Computed values

Q: What does DFT-r2SCAN give for ordered Mg₀.₅Zn₀.₅Rh [P4/mmm]?
A: The EFG tensor eigenvalue Vzz for Zn is 0.41 ×10²¹ V/m², the η of the EFG at Zn is 0.00, the unsigned quadrupole coupling constant (QCC) of Zn is 1.20 MHz and the highest pure quadrupole resonance frequency of zinc is 0.361 MHz.

Q: What does DFT-r2SCAN give for Pd₃Bi₂Se₂ [I2₁3]?
A: The EFG tensor eigenvalue Vzz for Bi is 22.9 ×10²¹ V/m², the η of the EFG at Bi is 0.00, the unsigned quadrupole coupling constant (QCC) of Bi is 233 MHz, the highest pure quadrupole resonance frequency of bismuth is 38.9 MHz, the EFG tensor eigenvalue Vzz for Se is 1.69 ×10²¹ V/m² and the η of the EFG at Se is 0.00.

Q: What does DFT-r2SCAN give for Pd₇Pt₂Ga₂ [Imm2]?
A: The EFG tensor eigenvalue Vzz for Ga is -2.26 ×10²¹ V/m², the η of the EFG at Ga is 0.58, the unsigned quadrupole coupling constant (QCC) of Ga is 9.35 MHz and the highest pure quadrupole resonance frequency of gallium is 4.93 MHz.

Q: What does r2SCAN+rVV10 give for Na3TcCl7 [Cm]?
A: The EFG tensor eigenvalue Vzz for Tc is 2.87 ×10²¹ V/m², the η of the EFG at Tc is 0.05, the unsigned quadrupole coupling constant (QCC) of Tc is 8.94 MHz and the highest pure quadrupole resonance frequency of technetium is 1.49 MHz.

Q: What does r2SCAN+rVV10 give for Ag₂HgSnTe₃S [Cm]?
A: The EFG tensor eigenvalue Vzz for Ag is -6.54 ×10²¹ V/m², the η of the EFG at Ag is 0.64, the EFG tensor eigenvalue Vzz for Sn is 1.80 ×10²¹ V/m², the η of the EFG at Sn is 0.90, the EFG tensor eigenvalue Vzz for S is 10.6 ×10²¹ V/m² and the η of the EFG at S is 0.26.

Task: estimate the DFT-r2SCAN result for Ca3Pd5Al2 [P4/mbm].
Answer: EFG tensor eigenvalue Vzz for Al -1.06 ×10²¹ V/m², η of the EFG at Al 0.48, unsigned quadrupole coupling constant (QCC) of Al 3.77 MHz and highest pure quadrupole resonance frequency of aluminum 1.09 MHz

Q: What does DFT-r2SCAN give for CuHf₄N₃ [R-3m]?
A: The EFG tensor eigenvalue Vzz for Cu is -4.43 ×10²¹ V/m², the η of the EFG at Cu is 0.00, the unsigned quadrupole coupling constant (QCC) of Cu is 23.6 MHz and the highest pure quadrupole resonance frequency of copper is 11.8 MHz.

Task: estimate the DFT-r2SCAN result for La₂Ni₃AuSb₄ [P-4m2].
Answer: EFG tensor eigenvalue Vzz for La -0.43 ×10²¹ V/m², η of the EFG at La 0.53, unsigned quadrupole coupling constant (QCC) of La 2.12 MHz and highest pure quadrupole resonance frequency of lanthanum 0.442 MHz

Task: estimate the r2SCAN+rVV10 result for K3Bi2NpS6 [C2/m].
Answer: EFG tensor eigenvalue Vzz for Bi -3.23 ×10²¹ V/m², η of the EFG at Bi 0.01, unsigned quadrupole coupling constant (QCC) of Bi 32.9 MHz and highest pure quadrupole resonance frequency of bismuth 5.49 MHz

Task: estimate the r2SCAN+rVV10 result for Ba2CuO2Br [R-3m].
Answer: EFG tensor eigenvalue Vzz for Ba 14.9 ×10²¹ V/m², η of the EFG at Ba 0.00, unsigned quadrupole coupling constant (QCC) of Ba 85.2 MHz, highest pure quadrupole resonance frequency of barium 42.6 MHz, EFG tensor eigenvalue Vzz for Cu -10.5 ×10²¹ V/m² and η of the EFG at Cu 0.00

Q: What does DFT-r2SCAN give for Cs₅Au₂Po [I4/mcm]?
A: The EFG tensor eigenvalue Vzz for Po is 7.27 ×10²¹ V/m² and the η of the EFG at Po is 0.00.

Task: estimate the DFT-r2SCAN result for La₃Pd₂Cu₃ [Cmcm].
Answer: EFG tensor eigenvalue Vzz for Pd -9.81 ×10²¹ V/m², η of the EFG at Pd 0.94, unsigned quadrupole coupling constant (QCC) of Pd 157 MHz and highest pure quadrupole resonance frequency of palladium 41.8 MHz

Task: estimate the r2SCAN+U result for BaMoF₅ [P2₁2₁2₁].
Answer: EFG tensor eigenvalue Vzz for Ba 4.44 ×10²¹ V/m², η of the EFG at Ba 0.32, unsigned quadrupole coupling constant (QCC) of Ba 25.4 MHz, highest pure quadrupole resonance frequency of barium 12.9 MHz, EFG tensor eigenvalue Vzz for Mo -3.50 ×10²¹ V/m² and η of the EFG at Mo 0.29

Q: What does DFT-r2SCAN give for Ba₃NiC₄ [C2/m]?
A: The EFG tensor eigenvalue Vzz for Ni is -7.10 ×10²¹ V/m², the η of the EFG at Ni is 0.04, the unsigned quadrupole coupling constant (QCC) of Ni is 27.8 MHz and the highest pure quadrupole resonance frequency of nickel is 13.9 MHz.

Task: estimate the DFT-r2SCAN result for MnCoNi₁₄ [Amm2].
Answer: EFG tensor eigenvalue Vzz for Mn 0.44 ×10²¹ V/m², η of the EFG at Mn 0.89, unsigned quadrupole coupling constant (QCC) of Mn 3.51 MHz, highest pure quadrupole resonance frequency of manganese 0.944 MHz, EFG tensor eigenvalue Vzz for Co -4.74 ×10²¹ V/m² and η of the EFG at Co 0.38

Q: What does r2SCAN+rVV10 give for C26H22CuN8O12 [P-1]?
A: The EFG tensor eigenvalue Vzz for Cu is -9.38 ×10²¹ V/m², the η of the EFG at Cu is 0.01, the unsigned quadrupole coupling constant (QCC) of Cu is 49.9 MHz and the highest pure quadrupole resonance frequency of copper is 25.0 MHz.

Task: estimate the DFT-r2SCAN result for BaAg2Al5 [Immm].
Answer: EFG tensor eigenvalue Vzz for Ba 6.50 ×10²¹ V/m², η of the EFG at Ba 0.26, unsigned quadrupole coupling constant (QCC) of Ba 37.1 MHz, highest pure quadrupole resonance frequency of barium 18.8 MHz, EFG tensor eigenvalue Vzz for Ag 0.91 ×10²¹ V/m² and η of the EFG at Ag 0.53

Q: What does r2SCAN+U give for CaPu(PO₄)₂ [C2/m]?
A: The EFG tensor eigenvalue Vzz for Ca is -4.68 ×10²¹ V/m², the η of the EFG at Ca is 0.57, the unsigned quadrupole coupling constant (QCC) of Ca is 4.61 MHz, the highest pure quadrupole resonance frequency of calcium is 0.955 MHz, the EFG tensor eigenvalue Vzz for P is -3.36 ×10²¹ V/m² and the η of the EFG at P is 0.36.

Q: What does DFT-r2SCAN give for Sr₂TeF₂ [I4/mmm]?
A: The EFG tensor eigenvalue Vzz for Sr is 2.53 ×10²¹ V/m², the η of the EFG at Sr is 0.00, the unsigned quadrupole coupling constant (QCC) of Sr is 18.7 MHz, the highest pure quadrupole resonance frequency of strontium is 3.12 MHz, the EFG tensor eigenvalue Vzz for Te is 2.64 ×10²¹ V/m² and the η of the EFG at Te is 0.00.

Task: estimate the r2SCAN+rVV10 result for C₁₂H₁₁IO [P-1].
Answer: EFG tensor eigenvalue Vzz for O -18.8 ×10²¹ V/m², η of the EFG at O 0.94, unsigned quadrupole coupling constant (QCC) of O 11.6 MHz, highest pure quadrupole resonance frequency of oxygen 3.11 MHz, EFG tensor eigenvalue Vzz for I 104 ×10²¹ V/m² and η of the EFG at I 0.11

Task: estimate the DFT-r2SCAN result for Eu₃BeO₅ [Pnma].
Answer: EFG tensor eigenvalue Vzz for Be -0.23 ×10²¹ V/m², η of the EFG at Be 0.48, unsigned quadrupole coupling constant (QCC) of Be 0.291 MHz and highest pure quadrupole resonance frequency of beryllium 0.151 MHz

Q: What does r2SCAN+rVV10 give for Y4RhTe2Se [P2/m]?
A: The EFG tensor eigenvalue Vzz for Rh is -9.38 ×10²¹ V/m², the η of the EFG at Rh is 0.18, the EFG tensor eigenvalue Vzz for Se is -2.06 ×10²¹ V/m² and the η of the EFG at Se is 0.17.

Q: What does r2SCAN+U+rVV10 give for RbBaCrCl₆ [P-31c]?
A: The EFG tensor eigenvalue Vzz for Cl is 11.3 ×10²¹ V/m², the η of the EFG at Cl is 0.26, the unsigned quadrupole coupling constant (QCC) of Cl is 22.4 MHz and the highest pure quadrupole resonance frequency of chlorine is 11.3 MHz.

Q: What does r2SCAN+rVV10 give for NaSn(C₂O₄)F·H₂O [P-1]?
A: The EFG tensor eigenvalue Vzz for F is 8.45 ×10²¹ V/m² and the η of the EFG at F is 0.52.

Q: What does DFT-r2SCAN give for Mg₅InSn₆ [Immm]?
A: The EFG tensor eigenvalue Vzz for In is -2.04 ×10²¹ V/m², the η of the EFG at In is 0.97, the unsigned quadrupole coupling constant (QCC) of In is 38.0 MHz and the highest pure quadrupole resonance frequency of indium is 5.83 MHz.

Task: estimate the r2SCAN+rVV10 result for RbP₇ [Pbcm].
Answer: EFG tensor eigenvalue Vzz for Rb -3.42 ×10²¹ V/m², η of the EFG at Rb 0.20, unsigned quadrupole coupling constant (QCC) of Rb 11.0 MHz and highest pure quadrupole resonance frequency of rubidium 5.56 MHz

Q: What does DFT-r2SCAN give for Na₃CrH₇ [Cm]?
A: The EFG tensor eigenvalue Vzz for Cr is 3.43 ×10²¹ V/m², the η of the EFG at Cr is 0.04, the unsigned quadrupole coupling constant (QCC) of Cr is 12.4 MHz and the highest pure quadrupole resonance frequency of chromium is 6.22 MHz.

Q: What does r2SCAN+rVV10 give for Tl2MnGeSe4 [I-42m]?
A: The EFG tensor eigenvalue Vzz for Ge is -0.36 ×10²¹ V/m², the η of the EFG at Ge is 0.00, the unsigned quadrupole coupling constant (QCC) of Ge is 1.71 MHz, the highest pure quadrupole resonance frequency of germanium is 0.285 MHz, the EFG tensor eigenvalue Vzz for Se is 29.4 ×10²¹ V/m² and the η of the EFG at Se is 0.07.

Task: estimate the DFT-r2SCAN result for r-TiAl₂.
Answer: EFG tensor eigenvalue Vzz for Ti -1.59 ×10²¹ V/m², η of the EFG at Ti 0.91, unsigned quadrupole coupling constant (QCC) of Ti 9.50 MHz and highest pure quadrupole resonance frequency of titanium 1.86 MHz

Task: estimate the r2SCAN+U result for BaV₄O₉ [P2/c].
Answer: EFG tensor eigenvalue Vzz for Ba -7.52 ×10²¹ V/m², η of the EFG at Ba 0.36, unsigned quadrupole coupling constant (QCC) of Ba 42.9 MHz and highest pure quadrupole resonance frequency of barium 21.9 MHz

Task: estimate the DFT-r2SCAN result for Ag₄Al [P2₁3].
Answer: EFG tensor eigenvalue Vzz for Al 0.21 ×10²¹ V/m², η of the EFG at Al 0.00, unsigned quadrupole coupling constant (QCC) of Al 0.733 MHz and highest pure quadrupole resonance frequency of aluminum 0.220 MHz

Q: What does DFT-r2SCAN give for MoCoGe [Pnma]?
A: The EFG tensor eigenvalue Vzz for Mo is 4.47 ×10²¹ V/m², the η of the EFG at Mo is 0.79, the unsigned quadrupole coupling constant (QCC) of Mo is 2.38 MHz, the highest pure quadrupole resonance frequency of molybdenum is 0.650 MHz, the EFG tensor eigenvalue Vzz for Co is 1.50 ×10²¹ V/m² and the η of the EFG at Co is 0.29.